Simulation summary

[PET-OMAD-S (machine-learned potential)] Bi in P6_3/mmc: cell volume V = 60.09 Å³, number of atoms in the cell = 2, volume per atom = 30.04 Å³
[MACE-MPA-0 (machine-learned potential)] Rb2SrOsO6 in Fm-3m: cell volume V (40 atoms) = 671.3 Å³
[r2SCAN+U] InCoCuO4 in Imma: cell volume V = 305.8 Å³, number of atoms in the cell = 28, volume per atom = 10.92 Å³
[GGA-PBEsol] HfNb11 in Cmmm: cell volume V (Z = 2) = 427.3 Å³
[MACE-MPA-0 (machine-learned potential)] TaLuSe4 in P2/c: cell volume V = 292.4 Å³, number of formula units Z = 2
[vdW-DF3-opt2] KZnAs in P-6m2: cell volume V (Z = 1) = 77.83 Å³, volume per atom = 25.94 Å³
[GGA-PBEsol] Os2SrB2 in Fddd: cell volume V (40 atoms) = 606.8 Å³
[r2SCAN+rVV10] PdBa2Te in R-3m: cell volume V (hexagonal axes, 12 atoms) = 460.4 Å³